Calculated properties

Q: What does PET-MAD-S 1.6 (machine-learned potential) give for FrIn2Cl3 [I4/mmm]?
A: The unit cell volume is 444.0 Å³ and the number of atoms in the cell is 12.

Task: estimate the HSE06 result for Os2AlInO8 [P-1] (remark: doubtful).
Answer: unit cell volume 129.1 Å³ and number of atoms in the cell 12

Task: estimate the r2SCAN result for TiGeSi [Fdd2].
Answer: unit cell volume (24 atoms) 357.4 Å³ and volume per atom 14.89 Å³

Q: What does PET-OMat-S (machine-learned potential) give for SrPtGe3 [I4mm]?
A: The cell volume is 211.5 Å³, the number of formula units Z is 2 and the volume per atom is 21.15 Å³.